{"compound": "Zn2Ag5Mg5", "space_group": "C2/m", "system": "neutral V_Ag center (13-fold site), 36-atom cell", "method": "SG4", "density of states within about 0.4 eV of the Fermi level [states/eV per atom]": 0.307}
{"compound": "Hg3Zn3Se5Te", "space_group": "P3m1", "method": "DFT (r2SCAN)", "lowest optical phonon at the zone centre (negative if imaginary) [cm⁻¹]": 15.96}